Simulation summary

- IrTaTi2 (P4_2/mmc, tetragonal): DFT (r2SCAN) N(EF) with SOC 0.69 per eV per atom, cohesive energy per atom with spin-orbit coupling (SOC) 6.41 eV per atom
- GaCu3Te4 (R3m, rhombohedral): r²SCAN+rVV10 N(EF) with SOC 0.52 per eV per atom
- MnHf (Fd-3m, cubic): DFT (r2SCAN) N(EF) with SOC 0.71 per eV per atom, cohesive energy per atom with spin-orbit coupling (SOC) 4.76 eV per atom
- PtCoY4 (C2/c, monoclinic): DFT (r2SCAN) N(EF) with SOC 0.68 per eV per atom, cohesive energy per atom with spin-orbit coupling (SOC) 4.82 eV per atom